First-principles data

Formula & Symmetry & Functional & Result \\
\hline
Sn2CrInCl8 & P-1 & r²SCAN+U+rVV10 & quadrupole coupling size (Cr) 9.48 MHz; highest NQR line (Cr) 4.76 MHz; field gradient Vzz (Sn) -8.67 ×10²¹ V/m²; field gradient's asymmetry (Sn) 0.22 \\
BeLiAs & P4/nmm & DFT-r2SCAN & quadrupole coupling size (Be) 0.077 MHz; highest NQR line (Be) 0.038 MHz; field gradient Vzz (As) 0.075 ×10²¹ V/m²; field gradient's asymmetry (As) 0.00; quadrupole coupling size (As) 0.566 MHz; highest NQR line (As) 0.283 MHz \\
Ca2InN & R-3m & DFT-r2SCAN & quadrupole coupling size (In) 185 MHz; highest NQR line (In) 30.8 MHz; field gradient Vzz (N) 1.32 ×10²¹ V/m²; field gradient's asymmetry (N) 0.00; quadrupole coupling size (N) 0.653 MHz; highest NQR line (N) 0.490 MHz \\
GaZn2MgLa4 & R-3m & DFT-r2SCAN & quadrupole coupling size (Zn) 1.12 MHz; highest NQR line (Zn) 0.336 MHz; field gradient Vzz (Ga) 0.26 ×10²¹ V/m²; field gradient's asymmetry (Ga) 0.00; quadrupole coupling size (Ga) 1.07 MHz; highest NQR line (Ga) 0.536 MHz \\
AlZrFe2 & Pmma & DFT-r2SCAN & quadrupole coupling size (Al) 6.42 MHz; highest NQR line (Al) 1.89 MHz \\
Be2(BO3)I & R-3c & DFT-r2SCAN & quadrupole coupling size (B) 2.53 MHz; highest NQR line (B) 1.27 MHz; field gradient Vzz (O) 6.31 ×10²¹ V/m²; field gradient's asymmetry (O) 0.77; quadrupole coupling size (O) 3.90 MHz; highest NQR line (O) 1.07 MHz \\
PdSrSb2 & Cmcm & r²SCAN+rVV10 & quadrupole coupling size (Pd) 46.8 MHz; highest NQR line (Pd) 13.9 MHz \\
NbVRhPt & Pmmm & DFT-r2SCAN & quadrupole coupling size (V) 0.752 MHz; highest NQR line (V) 0.160 MHz \\
LiSbAt4 & C2/m & r²SCAN+rVV10 & quadrupole coupling size (Sb) 137 MHz; highest NQR line (Sb) 41.0 MHz \\
AlIr2CaSi & P4/nmm & DFT-r2SCAN & quadrupole coupling size (Al) 0.646 MHz; highest NQR line (Al) 0.194 MHz; field gradient Vzz (Si) -2.08 ×10²¹ V/m²; field gradient's asymmetry (Si) 0.00 \\
GaInCu2S4 & I-4 & DFT-r2SCAN & quadrupole coupling size (Ga) 1.45 MHz; highest NQR line (Ga) 0.723 MHz; field gradient Vzz (S) -6.85 ×10²¹ V/m²; field gradient's asymmetry (S) 0.77; quadrupole coupling size (S) 11.5 MHz; highest NQR line (S) 6.29 MHz \\
HfGeTe & P4/nmm & DFT-r2SCAN & quadrupole coupling size (Ge) 79.0 MHz; highest NQR line (Ge) 13.2 MHz; field gradient Vzz (Te) -6.01 ×10²¹ V/m²; field gradient's asymmetry (Te) 0.00 \\
CsGaCl4 & Pnma & r²SCAN+rVV10 & quadrupole coupling size (Ga) 3.91 MHz; highest NQR line (Ga) 2.07 MHz \\
NiRb2Br4Cl2 & I4/mmm & r²SCAN+U+rVV10 & quadrupole coupling size (Ni) 1.94 MHz; highest NQR line (Ni) 0.972 MHz; field gradient Vzz (Br) 38.9 ×10²¹ V/m²; field gradient's asymmetry (Br) 0.48; quadrupole coupling size (Br) 290 MHz; highest NQR line (Br) 151 MHz \\
Zn2CuSc & Cmcm & DFT-r2SCAN & quadrupole coupling size (Cu) 21.8 MHz; highest NQR line (Cu) 11.1 MHz; field gradient Vzz (Zn) -2.79 ×10²¹ V/m²; field gradient's asymmetry (Zn) 0.96; quadrupole coupling size (Zn) 8.23 MHz; highest NQR line (Zn) 2.19 MHz \\
ScMnKTe3 & Cmcm & r²SCAN+rVV10 & quadrupole coupling size (Mn) 14.7 MHz; highest NQR line (Mn) 4.06 MHz; field gradient Vzz (Sc) 1.71 ×10²¹ V/m²; field gradient's asymmetry (Sc) 0.12; quadrupole coupling size (Sc) 9.08 MHz; highest NQR line (Sc) 1.94 MHz \\